Computed values

Compound & Symmetry & System & Functional & Result \\
\hline
AuGaSrZn$_{2}$ & I4mm, no. 107 & - & HSE06 & theoretical band gap 0.00 eV \\
C30H10O2N10S12 & P-1 & - & HSE06+D3 & formation energy 0.13 eV per atom \\
Ba$_{2}$CaPt$_{9}$ & R$\bar{3}$m, no. 166 & - & r²SCAN & quadrupole coupling size (Ca) 3.53 MHz; highest NQR line (Ca) 0.755 MHz \\
CrO$_{4}$Sn & P2$_{1}$/c, no. 14 & (11$\bar{1}$) facet, O-terminated, with O and Cr$_{2}$Sn$_{2}$O$_{4}$ beneath & r²SCAN & outer atoms move out from slab middle (O) -0.08 Å \\